Computed values

Q: What does DFT (r2SCAN) give for ordered Sr$_{0.9375}$Ca$_{0.0625}$ in #123?
A: The V/N is 56.2 Å3/atom.

Q: What does PET-OMat-S (machine-learned potential) give for Pd$_{3}$PtNi$_{6}$ intermetallic in #8 (Cm order with 41% unlike pairs)?
A: The V/N is 12.8 Å3/atom.

Q: What does SevenNet-0 (machine-learned potential) give for CaIn$_{2}$PbBr$_{6}$ (calcium indium lead bromide) in #146 (-3% uniaxial strain along [0001])?
A: The V/N is 37.2 Å3/atom.

Task: estimate the DFT (PBEsol) result for Ta$_{2}$AgO$_{6}$ (tantalum silver oxide) in #2.
Answer: V/N 13.2 Å3/atom

Task: estimate the DFT (r2SCAN) result for Cu5FeS4 in Pm.
Answer: V/N 15.8 Å3/atom

Task: estimate the r2SCAN+rVV10 result for CsEuS2 in R-3m.
Answer: V/N 30.3 Å3/atom

Task: estimate the PET-MAD-S 1.6 (machine-learned potential) result for Ge$_{2}$SnN$_{4}$ in #160.
Answer: V/N 11.0 Å3/atom

Q: What does DFT (LDA) give for Cd$_{3}$Zn$_{2}$Se$_{2}$Te$_{3}$ in #44?
A: The V/N is 28.5 Å3/atom.

Q: What does DFT (r2SCAN) give for Na$_{2}$Cu$_{2}$MgSe$_{4}$ (sodium copper magnesium selenide) in #12?
A: The V/N is 20.6 Å3/atom.

Q: What does r2SCAN+U give for SrLa$_{2}$MnO$_{6}$ (strontium lanthanum manganese oxide) in #9?
A: The V/N is 14.6 Å3/atom.

Task: estimate the DFT (PBEsol) result for Mn$_{2}$Fe$_{3}$Pd$_{2}$ intermetallic in #107.
Answer: V/N 12.1 Å3/atom

Task: estimate the DFT (PBEsol) result for CaIr2In9 in P6/mmm.
Answer: V/N 23.6 Å3/atom